KFe2Al3Si2O10(OH)2 in P1 / r2SCAN+U / occupation n_3p per K atom: 6.0 / centre of gravity of the occupied K 3p states with respect to the top of the valence band: -12.83 eV / occupation n_3d per Fe atom: 6.2 / centre of gravity of the occupied Fe 3d states with respect to the top of the valence band: -3.14 eV / occupation n_3p per Al atom: 0.7 / centre of gravity of the occupied Al 3p states with respect to the top of the valence band: -5.60 eV
trigonal SnGeTiO6 in P312 / SOGGA11 / enthalpy of formation: -1.70 eV per atom
kesterite CZGeS in I-4, Zn_{Ge} defect / r2SCAN with HSE06 band edges / number of unpaired spins in charge state 0: 0.00 / number of unpaired spins in charge state -1: 1 / number of unpaired spins in charge state -2: 0.00
zircon-type bismuth vanadium tetraoxide, +1.6% uniaxial deformation along [100] / MACE-MPA-0 (machine-learned potential) / lowest zone-center optical phonon frequency (negative if imaginary): 56.97 cm⁻¹
orthorhombic lithium silver plutonium oxide LiAgPuO4 in Imma / r2SCAN+U / E above hull: 81 meV/atom / ρ: 7.36 g/cc
Ca2Mg3InZn8 in P-4m2 / PET-MAD-S 1.6 (machine-learned potential) / transverse wave speed cT in a polycrystalline solid: 2.219 km/s / Debye temperature (elastic): 276.8 K
monoclinic La-Ru-Zn compound La4RuZn2 in C2/m / r²SCAN / mean atomic volume: 28.0 Å³ per atom
orthorhombic Ti-Ir-Zn compound TiIr6Zn5 in Immm / r²SCAN / mean Bader atomic volume of titanium: 8.3 Å³ / mean Bader atomic volume of iridium: 18.0 Å³ / mean Bader atomic volume of zinc: 9.6 Å³
tetragonal silver mercury cadmium telluride Ag2Hg2CdTe4 in I-42m / r2SCAN+rVV10 / ρ: 7.83 g/cc / signed distance to the hull of all other phases (positive above): 85 meV/atom / E_coh: 2.26 eV per atom
tetragonal Hf-V-Sn compound HfVSn in I4/mmm / HSE / mean atomic volume: 19.0 Å³ per atom
Cu3S2 in P-421m / r²SCAN / D(EF): 0.66 per eV per atom
trigonal barium calcium magnesium chloride BaCaMgCl6 in P-31c / r2SCAN+SOC / valence-band spin-splitting energy: 0.00 meV / valence-band spin-splitting constant: 0.00 eV Å / spin-splitting energy ΔE (CB): 0.00 meV / conduction-band spin-splitting constant α: 0.00 eV Å
tetragonal silver cadmium aluminum sulfide AgCd2AlS4 in I-42m, In_{Cd} defect / DD-RSH-CAM (remark: further charges may be stable) / ε(0/+) − Ev: 3.09 eV / Ec − ε(0/+): 0.04 eV
WMoSeS3 in P3m1 / r2SCAN+rVV10 / elastic stiffness C11: 232 GPa / elastic stiffness C12: 55.1 GPa / elastic stiffness C13: 10.5 GPa / elastic stiffness C33: 49.4 GPa / elastic stiffness C44: 15.9 GPa / elastic stiffness C14: 0.0 GPa
ThCr2Si2-type YIr2Si2 / PBEsol+SOC / critical temperature for superconductivity with Coulomb parameter μ* = 0.10: 0.20 K / critical temperature for superconductivity with Coulomb parameter μ* = 0.16: 0.00 K
tetragonal hafnium nickel ruthenium antimonide Hf2NiRuSb2 in I-42d, calculated at 300 K / r²SCAN / cubic force at classical thermal amplitudes (% of harmonic): 12 / four-phonon share of heat-carrying phonon scattering in per cent: 3 / coherence contribution to lattice thermal conductivity in percent: 2
tetragonal Pd(BF4)F in P4/n / r²SCAN / maximum phonon frequency: 1135 cm⁻¹ / maximum longitudinal phonon frequency at the Gamma point: 1128 cm⁻¹ / centroid of the phonon DOS: 392 cm⁻¹ / TD derived from the average phonon frequency: 753 K / maximum phonon gap: 207 cm⁻¹ / E_ZPE: 73.0 meV/atom
La3CuGeSe7 in P63, La on Ge's site / r2SCAN+rVV10 with HSE06 band edges / ε(-/+) − Ev: 0.42 eV / Ec − ε(-/+): 1.72 eV
monoclinic vanadium tetraphosphide (VP4) in C2/c, -2.4% equibiaxial strain in (100) / PET-OMat-S (machine-learned potential) / energy relative to the unstrained structure: 10.95 meV/atom / direction-averaged in-plane stress σip (positive for tension): -5.026 GPa
monoclinic NaH2PO2 in C2/m / r2SCAN+rVV10 / nearest-neighbour bond length d(H–P): 1.42 angstrom / nearest-neighbour bond length d(P–O): 1.50 angstrom / nearest-neighbour bond length d(Na–O): 2.26 angstrom
BaYAlSe4 in P21/m / r2SCAN+rVV10 / mean atomic volume: 27.6 Å³ per atom
orthorhombic CaCTeO5 in Pbca / r²SCAN / pressure coefficient of the band gap dE_g/dP: 26.4 meV/GPa / calculated ∂Eg/∂(ln V): -1.53 eV / calculated volume deformation potential of the minimum direct band gap: -1.66 eV / K: 57.9 GPa
rhombohedral BaCr3(BO3)4 in R32 / r2SCAN+U / occupation n_2p per O atom: 5.0 / occupied O 2p band center relative to the Fermi level: -3.63 eV
tetragonal zirconium titanium niobium nitride Zr2TiNbN in P4/mmm / r²SCAN / Zr 4d PDOS at EF (states/eV/Zr atom): 0.53 / Ti 3d PDOS at EF (states/eV/Ti atom): 0.53 / Nb 4d PDOS at EF (states/eV/Nb atom): 0.94 / N 2p PDOS at EF (states/eV/N atom): 0.021
monoclinic Y2ZrC2N in C2/m / r²SCAN / ρ: 5.793 g/cc / mean nearest-neighbor separation: 2.404 angstrom / lattice parameter a: 18.23 angstrom / cell length b: 3.433 angstrom / c lattice constant: 5.945 angstrom / conventional unit cell angle β: 108.9 degrees
rhombohedral lithium tantalum niobium oxide Li8TaNb7O24 in R3, calculated at 300 K / r²SCAN / median free path of the heat carriers: 18 nm / median phonon group velocity (heat-carrying modes): 3.6 km/s / median lifetime of heat-carrying phonons: 5.6 ps
orthorhombic calcium hafnium oxide Ca2HfO4 in Pbam / r²SCAN / Δa/a (%) per 1% ΔV/V: 0.29 / Δb/b (%) per 1% ΔV/V: 0.47 / linear strain along c (%) per 1% increase in volume: 0.25
orthorhombic Hf2SiGeO8 in C222 / GGA-PBEsol / static relative permittivity: 14.0
PbGe10C3 in Imm2 / r²SCAN (remark: doubtful) / electronic DOS in a window of about ±0.4 eV centered on the Fermi energy: 0.227 states/eV per atom
orthorhombic CeTeCl (101) surface in Pnma, terminated by Cl over Ce / r2SCAN+rVV10 / local moment on the cerium atoms nearest the surface: 1.02 Bohr magnetons
cubic Hf-Ti-Co-Ir compound HfTiCoIr in F-43m / r²SCAN / volume dependence of the magnetic moment, ∂ln m/∂ln V: 0.86 / K: 190 GPa
Mg2BN2Br, film with its surfaces parallel to the (010) planes, thickness ≈ 10 Å, P substituted for the outermost B / HSE / calculated electronic band gap: 2.83 eV